LDA run on pyrite-type palladium diselenide, (100)-oriented surface, t_film = 12.4 Å (remark: doubtful: it includes the strain energy of another functional's geometry) finished: surface energy σ = 0.51 J m⁻²
PBEsol run on B2AlP2Sb in P3m1 (remark: doubtful: the gap is so narrow that the bands may be inverted) finished: average electron effective mass = 0.36 m_e
r2SCAN with spin-orbit coupling run on MgIn2Te4 in I-42m finished: r²SCAN band gap including spin–orbit coupling = 0.94 eV
PBEsol run on hcp magnesium in No. 194, pressure: 2 GPa (remark: doubtful) finished: density of electronic states g(E) within roughly 0.2 eV on either side of the Fermi level = 0.359 states/eV per atom